Computed values

Formula, Symmetry, System, Functional, Remark, Result
trigonal ordered Hg0.5Zn0.5S0.75Te0.25, "P3m1, #156", -, r2SCAN meta-GGA, -, minimum optical phonon frequency ω_min at the Γ point (imaginary modes negative) 16.37 cm^-1
WC-type HfS, P-6m2, -, r2SCAN meta-GGA, -, elastic constant C11 252 GPa; elastic constant C12 102 GPa; elastic constant C13 109 GPa; elastic constant C33 304 GPa; elastic constant C44 146 GPa
A-type lanthanum oxide, -, strontium at the lanthanum position adjacent to zirconium at the lanthanum position, PBE0, -, binding energy of the complex for Sr_La′ + Zr_La^• → (Sr_La-Zr_La)^× (isolated defects minus complex) 0.22 eV; binding energy of the complex for Sr_La′ + Zr_La′ → (Sr_La-Zr_La)′′ (isolated defects minus complex) -0.04 eV
Hf2Se, P63/mmc, -, r2SCAN meta-GGA, -, √⟨v_F²⟩ 3.31 10⁵ m/s; plasma frequency ω_p along a 2.50 eV; b-axis plasma frequency 2.50 eV; c-axis plasma energy ħω_p 1.62 eV
orthorhombic ZnRh3Ca3, "Cmcm, #63", -, r2SCAN meta-GGA, -, average Bader volume of Ca 14.3 Å³; average Bader volume of Rh 28.1 Å³; average Bader volume of Zn 19.0 Å³
orthorhombic CoMnTi, "Imma, #74", -, r2SCAN meta-GGA, -, magnetic moment 1.01 μ_B/atom
tetragonal Bi2Ba4O, "I4/mmm, #139", -, HSE06+SOC, -, hole effective mass along the heaviest direction 4.6 m_0; m_h* (DOS) 0.33 m_0; effective density of states in the valence band at 300 K 4.7e+18 cm⁻³
monoclinic La3B2N3, "P2/m, #10", -, HSE06 hybrid DFT, -, crystal density 6.43 g/cm3; energy above the convex hull of competing phases 43 meV per atom
orthorhombic GaCu2AcS4, "I222, #23", -, r2SCAN meta-GGA, -, E_hull 53 meV per atom; atomisation energy per atom 4.40 eV atom⁻¹; crystal density 5.46 g/cm3; SOC-corrected formation energy -1.154 eV atom⁻¹
tetragonal germanium disulfide, "I-42d, #122", antimony at the germanium position, HSE06 hybrid DFT, -, transition level ε(0/+) measured from the VBM 1.88 eV; transition level ε(0/+) measured down from the CBM 1.82 eV; transition level ε(-/0) measured from the VBM 2.01 eV; transition level ε(-/0) measured down from the CBM 1.69 eV
Sr2MnScO6, Fm-3m, -, r2SCAN+U, -, Mn atomic magnetic moment μ(Mn) 2.49 μB; O atomic magnetic moment μ(O) 0.18 μB
tetragonal YGdO2Te, "I4mm, #107", -, HSE06 hybrid DFT, -, calculated VBM–CBM gap 1.82 eV
CuSe2O5, C2/c, -, r2SCAN+rVV10, -, electric field gradient (EFG) V_zz at copper nuclei -11.0 ×10²¹ V/m²; Cu quadrupolar asymmetry parameter η_Q 0.06; Cu NQCC (absolute value) 58.5 MHz; highest zero-field quadrupole resonance frequency of the Cu nuclei 29.3 MHz; electric field gradient (EFG) V_zz at selenium nuclei -39.4 ×10²¹ V/m²; Se quadrupolar asymmetry parameter η_Q 0.45
tetragonal AgGaTe2(110)/rhombohedral CuAlO2(01-12) heterointerface, -, -, r2SCAN+rVV10 with HSE06 band edges, -, valence band discontinuity ΔE_v (positive if higher in AgGaTe2) 1.32 eV; conduction band discontinuity ΔE_c (positive if higher in AgGaTe2) -1.12 eV
monoclinic W2Nb3Ti3O16, "C2, #5", -, r2SCAN meta-GGA, -, polarization-dependent reflectance difference (633 nm) 9 points
Fr2KMoF6, Fm-3m, -, r2SCAN+U, -, closest Mo–F contact distance 2.07 Å; closest K–F contact distance 2.58 Å; closest Fr–F contact distance 3.30 Å
MgNi4O8, R-3m, "temperature: 300, grain: 1", Boltzmann equation in r2SCAN+U, -, mean phonon Γ/ω at 300 K (r2SCAN+U BTE) 0.64 %; κ_C/(κ_P + κ_C) at T = 300 K (r2SCAN+U phonon BTE) 1.08 %
D022 TaAl3, I4/mmm, +1% biaxial strain in the (001) plane, EAM (force field), -, strain energy per atom 1.068 meV per atom; half-trace of the in-plane stress tensor (compression negative) 0.954 GPa
rhombohedral Bi3SbTe6, "R-3m, #166", -, r2SCAN+rVV10, -, E_hull 0.0 meV per atom; atomisation energy per atom 2.78 eV atom⁻¹; crystal density 7.29 g/cm3; SOC-corrected formation energy -0.176 eV atom⁻¹
Fr2NaInF6, Fm-3m, "(110) surface, 9.5 Å film", HISS, doubtful: it includes the strain energy of another functional's geometry, E_surf 0.32 J/m²
monoclinic YbP2N4, "Cc, #9", -, r2SCAN meta-GGA, -, E_hull 0.0 meV per atom; atomisation energy per atom 4.92 eV atom⁻¹; crystal density 5.99 g/cm3; SOC-corrected formation energy -0.919 eV atom⁻¹
MgRh4Ga3, Cmmm, -, vdW-DF2, -, density of electronic states g(E) within roughly 0.2 eV on either side of the Fermi level 0.180 states/eV per atom
tetragonal Ga2MgLa3, "P4/mmm, #123", -, r2SCAN meta-GGA, -, volume per atom 28.4 Å³ per atom
monoclinic ordered MgSiAs0.5P1.5, "C2, #5", "silicon monovacancy, in the growth that favours it most", r2SCAN with HSE06 band edges, further charges may be stable, "defect formation energy ΔH_D,q (q = -4, E_F = E_V) 10.94 eV"